Calculated properties

C3S in P6_3mc, no. 186 by DFT (r2SCAN) (remark: without LO-TO splitting) → top zone-centre optical mode 921 cm⁻¹